First-principles data

r2SCAN run on ScCu2 (I4/mmm) finished: root-mean-square displacement of scandium along the c axis at 298 K = 0.081 Å, 298 K rms displacement ⟨u_⊥c²⟩^(1/2) of scandium atoms = 0.081 Å, root-mean-square displacement of copper along the c axis at 298 K = 0.088 Å, 298 K rms displacement ⟨u_⊥c²⟩^(1/2) of copper atoms = 0.108 Å
r2SCAN run on CaMg2Ga2N4 (Cm, no. 8) finished: root-mean-square displacement of calcium atoms along a at 298 K = 0.085 Å, rms displacement of Ca along the b axis at 298 K = 0.092 Å, root-mean-square displacement of calcium along the c axis at 298 K = 0.079 Å, root-mean-square displacement of magnesium atoms along a at 298 K = 0.076 Å, rms displacement of Mg along the b axis at 298 K = 0.070 Å, root-mean-square displacement of magnesium along the c axis at 298 K = 0.075 Å
r2SCAN+rVV10 run on CuIn2AsTe2 (I-4m2) finished: root-mean-square displacement of copper along the c axis at 298 K = 0.138 Å, 298 K rms displacement ⟨u_⊥c²⟩^(1/2) of copper atoms = 0.130 Å, root-mean-square displacement of indium along the c axis at 298 K = 0.116 Å, 298 K rms displacement ⟨u_⊥c²⟩^(1/2) of indium atoms = 0.116 Å, root-mean-square displacement of arsenic along the c axis at 298 K = 0.111 Å, 298 K rms displacement ⟨u_⊥c²⟩^(1/2) of arsenic atoms = 0.107 Å
r2SCAN run on CaNiGe2 (Cmcm, no. 63) finished: root-mean-square displacement of germanium atoms along a at 298 K = 0.102 Å, rms displacement of Ge along the b axis at 298 K = 0.083 Å, root-mean-square displacement of germanium along the c axis at 298 K = 0.081 Å
r2SCAN run on BaNb4O6 (P4/mmm, no. 123) finished: root-mean-square displacement of barium along the c axis at 298 K = 0.077 Å, 298 K rms displacement ⟨u_⊥c²⟩^(1/2) of barium atoms = 0.081 Å, root-mean-square displacement of niobium along the c axis at 298 K = 0.055 Å, 298 K rms displacement ⟨u_⊥c²⟩^(1/2) of niobium atoms = 0.050 Å, root-mean-square displacement of oxygen along the c axis at 298 K = 0.069 Å, 298 K rms displacement ⟨u_⊥c²⟩^(1/2) of oxygen atoms = 0.072 Å
r2SCAN run on CaGe(SO4)3 (R3c) finished: root-mean-square displacement of oxygen along the c axis at 298 K = 0.119 Å, 298 K rms displacement ⟨u_⊥c²⟩^(1/2) of oxygen atoms = 0.111 Å
r2SCAN run on Sm2OSeF2 (P63/m, no. 176) finished: root-mean-square displacement of fluorine along the c axis at 298 K = 0.087 Å, 298 K rms displacement ⟨u_⊥c²⟩^(1/2) of fluorine atoms = 0.091 Å
r2SCAN+rVV10 run on Mg2Te3 (C2/c, no. 15) finished: root-mean-square displacement of magnesium atoms along a at 298 K = 0.171 Å, rms displacement of Mg along the b axis at 298 K = 0.143 Å, root-mean-square displacement of magnesium along the c axis at 298 K = 0.124 Å, root-mean-square displacement of tellurium atoms along a at 298 K = 0.150 Å, rms displacement of Te along the b axis at 298 K = 0.115 Å, root-mean-square displacement of tellurium along the c axis at 298 K = 0.109 Å
r2SCAN run on SrVSeO6 (P-31c, no. 163) finished: root-mean-square displacement of oxygen along the c axis at 298 K = 0.092 Å, 298 K rms displacement ⟨u_⊥c²⟩^(1/2) of oxygen atoms = 0.089 Å
r2SCAN run on Nd3UO6Cl3 (P63/m, no. 176) finished: root-mean-square displacement of neodymium along the c axis at 298 K = 0.078 Å, 298 K rms displacement ⟨u_⊥c²⟩^(1/2) of neodymium atoms = 0.081 Å, root-mean-square displacement of uranium along the c axis at 298 K = 0.055 Å, 298 K rms displacement ⟨u_⊥c²⟩^(1/2) of uranium atoms = 0.074 Å, root-mean-square displacement of oxygen along the c axis at 298 K = 0.081 Å, 298 K rms displacement ⟨u_⊥c²⟩^(1/2) of oxygen atoms = 0.090 Å
r2SCAN run on zinc oxide (R3m, no. 160) finished: root-mean-square displacement of zinc along the c axis at 298 K = 0.089 Å, 298 K rms displacement ⟨u_⊥c²⟩^(1/2) of zinc atoms = 0.087 Å, root-mean-square displacement of oxygen along the c axis at 298 K = 0.086 Å, 298 K rms displacement ⟨u_⊥c²⟩^(1/2) of oxygen atoms = 0.084 Å
r2SCAN run on Co4MnS8 (C2/m, no. 12) finished: root-mean-square displacement of sulfur atoms along a at 298 K = 0.099 Å, rms displacement of S along the b axis at 298 K = 0.077 Å, root-mean-square displacement of sulfur along the c axis at 298 K = 0.085 Å
r2SCAN run on Al(IO3)3 (P63) finished: root-mean-square displacement of aluminum along the c axis at 298 K = 0.092 Å, 298 K rms displacement ⟨u_⊥c²⟩^(1/2) of aluminum atoms = 0.080 Å, root-mean-square displacement of iodine along the c axis at 298 K = 0.090 Å, 298 K rms displacement ⟨u_⊥c²⟩^(1/2) of iodine atoms = 0.084 Å, root-mean-square displacement of oxygen along the c axis at 298 K = 0.118 Å, 298 K rms displacement ⟨u_⊥c²⟩^(1/2) of oxygen atoms = 0.104 Å
r2SCAN+rVV10 run on Sr(OH)2·H2O (Pmc21, no. 26) finished: root-mean-square displacement of strontium atoms along a at 298 K = 0.084 Å, rms displacement of Sr along the b axis at 298 K = 0.103 Å, root-mean-square displacement of strontium along the c axis at 298 K = 0.100 Å, root-mean-square displacement of oxygen atoms along a at 298 K = 0.112 Å, rms displacement of O along the b axis at 298 K = 0.117 Å, root-mean-square displacement of oxygen along the c axis at 298 K = 0.131 Å
r2SCAN run on Tb4N2Se3 (C2/m, no. 12) finished: root-mean-square displacement of selenium atoms along a at 298 K = 0.085 Å, rms displacement of Se along the b axis at 298 K = 0.077 Å, root-mean-square displacement of selenium along the c axis at 298 K = 0.088 Å
r2SCAN run on La2N2Se (C2/c, no. 15) finished: root-mean-square displacement of lanthanum atoms along a at 298 K = 0.078 Å, rms displacement of La along the b axis at 298 K = 0.080 Å, root-mean-square displacement of lanthanum along the c axis at 298 K = 0.076 Å, root-mean-square displacement of nitrogen atoms along a at 298 K = 0.092 Å, rms displacement of N along the b axis at 298 K = 0.088 Å, root-mean-square displacement of nitrogen along the c axis at 298 K = 0.086 Å
r2SCAN run on Cs4Zn3F10 (Cmce, no. 64) finished: root-mean-square displacement of cesium atoms along a at 298 K = 0.126 Å, rms displacement of Cs along the b axis at 298 K = 0.127 Å, root-mean-square displacement of cesium along the c axis at 298 K = 0.151 Å, root-mean-square displacement of zinc atoms along a at 298 K = 0.107 Å, rms displacement of Zn along the b axis at 298 K = 0.109 Å, root-mean-square displacement of zinc along the c axis at 298 K = 0.102 Å
r2SCAN run on Ba3Al10TiO20 (C2/m, no. 12) finished: root-mean-square displacement of titanium atoms along a at 298 K = 0.073 Å, rms displacement of Ti along the b axis at 298 K = 0.065 Å, root-mean-square displacement of titanium along the c axis at 298 K = 0.054 Å, root-mean-square displacement of oxygen atoms along a at 298 K = 0.085 Å, rms displacement of O along the b axis at 298 K = 0.080 Å, root-mean-square displacement of oxygen along the c axis at 298 K = 0.082 Å
r2SCAN run on Sr5CaO6 (C2/m, no. 12) finished: root-mean-square displacement of oxygen atoms along a at 298 K = 0.087 Å, rms displacement of O along the b axis at 298 K = 0.087 Å, root-mean-square displacement of oxygen along the c axis at 298 K = 0.087 Å
r2SCAN run on Al2Si2O7 (C2/c, no. 15) finished: root-mean-square displacement of aluminum atoms along a at 298 K = 0.064 Å, rms displacement of Al along the b axis at 298 K = 0.057 Å, root-mean-square displacement of aluminum along the c axis at 298 K = 0.060 Å, root-mean-square displacement of silicon atoms along a at 298 K = 0.060 Å, rms displacement of Si along the b axis at 298 K = 0.060 Å, root-mean-square displacement of silicon along the c axis at 298 K = 0.054 Å
r2SCAN run on CaScS2F (P4/nmm, no. 129) finished: root-mean-square displacement of calcium along the c axis at 298 K = 0.100 Å, 298 K rms displacement ⟨u_⊥c²⟩^(1/2) of calcium atoms = 0.085 Å, root-mean-square displacement of scandium along the c axis at 298 K = 0.091 Å, 298 K rms displacement ⟨u_⊥c²⟩^(1/2) of scandium atoms = 0.093 Å, root-mean-square displacement of sulfur along the c axis at 298 K = 0.094 Å, 298 K rms displacement ⟨u_⊥c²⟩^(1/2) of sulfur atoms = 0.091 Å
r2SCAN+U run on CaW2O6 (C2/m, no. 12) finished: root-mean-square displacement of oxygen atoms along a at 298 K = 0.087 Å, rms displacement of O along the b axis at 298 K = 0.088 Å, root-mean-square displacement of oxygen along the c axis at 298 K = 0.092 Å
r2SCAN+U run on Fe3Si2O8 (P21/c, no. 14) finished: root-mean-square displacement of oxygen atoms along a at 298 K = 0.081 Å, rms displacement of O along the b axis at 298 K = 0.074 Å, root-mean-square displacement of oxygen along the c axis at 298 K = 0.076 Å
r2SCAN+rVV10 run on 4H-PbI2 (P63mc) finished: root-mean-square displacement of lead along the c axis at 298 K = 0.204 Å, 298 K rms displacement ⟨u_⊥c²⟩^(1/2) of lead atoms = 0.158 Å, root-mean-square displacement of iodine along the c axis at 298 K = 0.168 Å, 298 K rms displacement ⟨u_⊥c²⟩^(1/2) of iodine atoms = 0.178 Å
r2SCAN run on Ba3Al4O9 (P-1, no. 2) finished: root-mean-square displacement of barium atoms along a at 298 K = 0.091 Å, rms displacement of Ba along the b axis at 298 K = 0.094 Å, root-mean-square displacement of barium along the c axis at 298 K = 0.095 Å, root-mean-square displacement of aluminum atoms along a at 298 K = 0.080 Å, rms displacement of Al along the b axis at 298 K = 0.076 Å, root-mean-square displacement of aluminum along the c axis at 298 K = 0.078 Å
r2SCAN run on PtSiSb (Pbca, no. 61) finished: root-mean-square displacement of platinum atoms along a at 298 K = 0.059 Å, rms displacement of Pt along the b axis at 298 K = 0.060 Å, root-mean-square displacement of platinum along the c axis at 298 K = 0.058 Å, root-mean-square displacement of silicon atoms along a at 298 K = 0.068 Å, rms displacement of Si along the b axis at 298 K = 0.069 Å, root-mean-square displacement of silicon along the c axis at 298 K = 0.075 Å
r2SCAN+rVV10 run on K4CdAs2 (R-3m) finished: root-mean-square displacement of potassium along the c axis at 298 K = 0.207 Å, 298 K rms displacement ⟨u_⊥c²⟩^(1/2) of potassium atoms = 0.167 Å, root-mean-square displacement of cadmium along the c axis at 298 K = 0.135 Å, 298 K rms displacement ⟨u_⊥c²⟩^(1/2) of cadmium atoms = 0.160 Å, root-mean-square displacement of arsenic along the c axis at 298 K = 0.135 Å, 298 K rms displacement ⟨u_⊥c²⟩^(1/2) of arsenic atoms = 0.157 Å
r2SCAN+U run on gamma-lithium iron(III) oxide finished: root-mean-square displacement of lithium along the c axis at 298 K = 0.191 Å, 298 K rms displacement ⟨u_⊥c²⟩^(1/2) of lithium atoms = 0.093 Å, root-mean-square displacement of iron along the c axis at 298 K = 0.067 Å, 298 K rms displacement ⟨u_⊥c²⟩^(1/2) of iron atoms = 0.065 Å, root-mean-square displacement of oxygen along the c axis at 298 K = 0.077 Å, 298 K rms displacement ⟨u_⊥c²⟩^(1/2) of oxygen atoms = 0.069 Å
r2SCAN+U run on LaNiB3O7 (Cmme, no. 67) finished: root-mean-square displacement of lanthanum atoms along a at 298 K = 0.061 Å, rms displacement of La along the b axis at 298 K = 0.066 Å, root-mean-square displacement of lanthanum along the c axis at 298 K = 0.069 Å, root-mean-square displacement of nickel atoms along a at 298 K = 0.066 Å, rms displacement of Ni along the b axis at 298 K = 0.054 Å, root-mean-square displacement of nickel along the c axis at 298 K = 0.054 Å
r2SCAN run on Ba2SrIn2O6 (I4/mmm, no. 139) finished: root-mean-square displacement of oxygen along the c axis at 298 K = 0.124 Å, 298 K rms displacement ⟨u_⊥c²⟩^(1/2) of oxygen atoms = 0.109 Å
r2SCAN run on MgZr(PO4)2·4H2O (P-1, no. 2) finished: root-mean-square displacement of hydrogen atoms along a at 298 K = 0.196 Å, rms displacement of H along the b axis at 298 K = 0.210 Å, root-mean-square displacement of hydrogen along the c axis at 298 K = 0.202 Å, root-mean-square displacement of phosphorus atoms along a at 298 K = 0.076 Å, rms displacement of P along the b axis at 298 K = 0.079 Å, root-mean-square displacement of phosphorus along the c axis at 298 K = 0.074 Å